Calculated properties

formula & space group & method & remark & log moment slope with log volume & hydrostatic bulk modulus [GPa] \\
\hline
Mn5Sb & Cmmm & r²SCAN & - & 0.71 & 67.0 \\
Ti$_{6}$Zn$_{2}$CN & Fm-3m & r²SCAN & - & 1.02 & 166 \\
YMnCoSi$_{2}$ & I-4m2 & r²SCAN & - & 1.15 & 127 \\
CrGeOS & R3m & r2SCAN+rVV10 & - & 0.55 & 46.9 \\
BaSr6Ca5 & Immm & r²SCAN & - & 3.37 & 13.2 \\
Ba$_{4}$Sr$_{3}$Mg & P4/mmm & r²SCAN & - & -0.08 & 11.0 \\
La$_{3}$AlGe$_{3}$ & Imm2 & r²SCAN & - & -1.07 & 67.9 \\
ZrV(PO$_{4}$)$_{2}$ & C2/m & r2SCAN+U & - & 0.12 & 83.1 \\
Hf$_{2}$FePd & P4/mmm & r²SCAN & - & 1.87 & 153 \\
YCrFe$_{11}$ & Imm2 & r²SCAN & - & 0.69 & 137 \\
SrRhAsF & P4/nmm & r²SCAN & - & 7.82 & 72.6 \\
HoMnSi & Pnma & r²SCAN & 4f moments left out & 0.71 & 86.4 \\